When tetragonal CsMn₄AsS₃ [I4mm, No. 107] is calculated with DFT (r2SCAN), the density ρ is 4.19 g/cc, the ΔE vs. competing phases is 82 meV/atom, the energy of cohesion is 3.77 eV per atom and the density of states at the Fermi level is 0.13 per eV per atom.
When MnPdGe [Pnma] is calculated with DFT (r2SCAN), the density ρ is 8.43 g/cc, the ΔE vs. competing phases is 22 meV/atom, the energy of cohesion is 4.12 eV per atom and the density of states at the Fermi level is 0.41 per eV per atom.
We ran DFT (r2SCAN) on Li2PtAl [F-43m] and found that its density ρ is 7.21 g/cc, its energy of cohesion is 3.83 eV per atom and its density of states at the Fermi level is 0.33 per eV per atom.
We ran DFT (r2SCAN) on hexagonal MoNiSi [P6̄2m, No. 189] and found that its density ρ is 8.05 g/cc, its energy of cohesion is 5.44 eV per atom and its density of states at the Fermi level is 0.85 per eV per atom.
We ran DFT-PBE on TbPd2Si2 [I4/mmm] and found that its density ρ is 8.23 g/cc, its ΔE vs. competing phases is -86 meV/atom and its density of states at the Fermi level is 0.46 per eV per atom.
When tetragonal LiRu₂Si₂ [I4/mmm, No. 139] is calculated with DFT (r2SCAN), the density ρ is 5.62 g/cc, the energy of cohesion is 5.12 eV per atom and the density of states at the Fermi level is 0.60 per eV per atom.
When trigonal RbVWBr₆ [P312, No. 149] is calculated with r2SCAN+U+rVV10, the density ρ is 4.39 g/cc and the ΔE vs. competing phases is 26 meV/atom.
We ran DFT (r2SCAN) on tetragonal Fe₂O(AsO₄) [I4₁/amd, No. 141] and found that its density ρ is 4.57 g/cc and its ΔE vs. competing phases is 54 meV/atom.